Within r2SCAN+rVV10, CuCs3Br5 [Ibam] is found to have a μ_0M_s of 0.034 T. The (110) surface of Sr3Al2Bi4 [C2/c] (ending in Bi over Al, from the bulk band edges) was studied in HSE06, where its surface electron affinity equals 2.78 eV. Within HSEsol, a two-dimensional (2D) nanosheet of Mo2WNb2S10 [Cm] (2 layers) is found to have a mean density of states in a window of roughly ±0.2 eV centred on EF of 0.234 states/eV per atom. Within r2SCAN+rVV10, Rh3Te8 [R-3] is found to have a shortest Rh–Te distance of 2.66 Å. NiAu2(CN)8·8H2O [P-1] was studied in r2SCAN+rVV10, where its energy above the ground-state hull equals 294 meV per atom, its energy of cohesion equals 4.38 eV per atom, its D_calc equals 2.67 g/cm³ and its ΔEf with SOC equals -0.363 eV per atom. SnZnRh4Sc2 [R-3m] was studied in HSE06, where its theoretical E_gap equals 0.00 eV. Within r2SCAN+rVV10, NiV4 [C2/m] is found to have an average volume per atom of 12.5 Å^3/atom. Within PBEsol, WCoCa2O6 [Fm-3m] (remark: doubtful: the cell isn't fully relaxed) is found to have a total magnetic moment per atom of 0.10 μ_B/atom.